Calculated properties

Calculations on lutetium vanadate (LuVO$_4$) in P2/c with DFT-PBEsol yield a total energy with respect to the I41/amd structure of 75.83 meV/atom.